{"compound": "Tl-2212 (Ba2CaCu2Tl2O8)", "method": "PBEsol", "conventional cell volume [Å³]": 434.2, "number of formula units Z": 2}
{"compound": "Mo2WPt6Cu2Ni", "space_group": "Amm2", "method": "r2SCAN+rVV10", "conventional cell volume [Å³]": 338.0, "number of atoms in the cell": 24}
{"compound": "Cr3Te4", "space_group": "C2/m", "method": "PET-OMat-S (machine-learned potential)", "conventional cell volume (14 atoms) [Å³]": 348.4}
{"compound": "Sr2In2Ge3", "space_group": "C2/m", "method": "r2SCAN", "conventional cell volume (Z = 4) [Å³]": 772.8, "volume per atom [Å³]": 27.60}
{"compound": "tetragonal ordered MgZr0.5Ti0.5O3", "space_group": "I4/m, No. 87", "method": "MACE-MPA-0 (machine-learned potential)", "conventional cell volume (20 atoms) [Å³]": 236.2}
{"compound": "hexagonal disodium tetrasulfide", "space_group": "P63/mmc, No. 194", "method": "PBE+D3(BJ)", "conventional cell volume (6 atoms) [Å³]": 111.7, "volume per atom [Å³]": 18.62}
{"compound": "defect chalcopyrite zinc aluminum selenide", "method": "PBEsol", "conventional cell volume (14 atoms) [Å³]": 329.5, "volume per atom [Å³]": 23.53}
{"compound": "monoclinic Cd2AgZn", "space_group": "Pm, No. 6", "method": "LDA", "conventional cell volume [Å³]": 67.97, "number of atoms in the cell": 4}
{"compound": "rhombohedral Ge3Hf3N8", "space_group": "R3, No. 146", "method": "PET-OMAD-S (machine-learned potential)", "conventional cell volume (hexagonal axes) [Å³]": 554.6, "number of formula units Z": 3}
{"compound": "In7AlN7As", "space_group": "Pm", "method": "PET-OMat-S (machine-learned potential)", "conventional cell volume [Å³]": 266.7, "number of atoms in the cell": 16}
{"compound": "trigonal Ti6N6TeS2", "space_group": "P-31m, No. 162", "method": "r2SCAN", "conventional cell volume [Å³]": 192.8, "number of atoms in the cell": 15}
{"compound": "hexagonal cobalt monotelluride", "space_group": "P63/mmc, No. 194", "method": "r2SCAN", "conventional cell volume (4 atoms) [Å³]": 68.92, "volume per atom [Å³]": 17.23}
{"compound": "rhombohedral CaMgSn2O6", "space_group": "R3, No. 146", "method": "PBEsol", "conventional cell volume (hexagonal axes) [Å³]": 367.8, "number of atoms in the cell": 30}
{"compound": "CsKNa2Mg4P4", "space_group": "I4mm", "method": "PBEsol", "conventional cell volume [Å³]": 595.7, "number of atoms in the cell": 24, "volume per atom [Å³]": 24.82}
{"compound": "Mg2SbAsO6", "space_group": "Cmcm", "method": "r2SCAN+D4", "conventional cell volume (Z = 4) [Å³]": 512.1, "volume per atom [Å³]": 12.80}
{"compound": "HfMo8", "space_group": "I4/mmm", "method": "SG4", "conventional cell volume [Å³]": 285.0, "number of atoms in the cell": 18, "volume per atom [Å³]": 15.83}
{"compound": "orthorhombic LuCoH3", "space_group": "Cmcm, No. 63", "method": "r2SCAN", "conventional cell volume (Z = 4) [Å³]": 172.4, "volume per atom [Å³]": 8.620}
{"compound": "tetragonal Ti3Co5B2", "space_group": "P4/mbm, No. 127", "method": "r2SCAN", "conventional cell volume [Å³]": 216.4, "number of formula units Z": 2}
{"compound": "Sc2Ge2Se5", "space_group": "P-3m1", "method": "optB88-vdW", "conventional cell volume (Z = 1) [Å³]": 217.3}
{"compound": "tetragonal Cs2Cd2AsTeCl", "space_group": "I4mm, No. 107", "method": "r2SCAN", "conventional cell volume [Å³]": 485.1, "number of atoms in the cell": 14}
{"compound": "trigonal CdCu3O4", "space_group": "P3m1, No. 156", "method": "r2SCAN+D3(BJ)-ATM", "remark": "doubtful", "conventional cell volume [Å³]": 98.22, "number of atoms in the cell": 8}
{"compound": "Tb6FeBi2", "space_group": "P-62m", "method": "PBEsol", "remark": "doubtful", "conventional cell volume [Å³]": 238.7, "number of formula units Z": 1}
{"compound": "monoclinic InBiSe4", "space_group": "P2/c, No. 13", "method": "r2SCAN", "conventional cell volume (Z = 2) [Å³]": 369.9}
{"compound": "cubic In2Sn", "space_group": "Fm-3m, No. 225", "method": "MACE-MPA-0 (machine-learned potential)", "conventional cell volume [Å³]": 388.2, "number of atoms in the cell": 12}